First-principles data

DFT (r2SCAN) run on (100) YMg2Pt surface in Cmcm, outermost layer YMg2Pt, subsurface YMg2Pt finished: vacuum work function = 3.5 eV
DFT (r2SCAN) run on (11-20) Zr5ZnSn3 surface in P63/mcm finished: vacuum work function = 4.2 eV